Calculated properties

We ran SCAN+rVV10 on EuLiP [P63/mmc, No. 194] and found that its unit cell volume is 119.4 Å³, its number of atoms in the cell is 6 and its volume per atom is 19.90 Å³.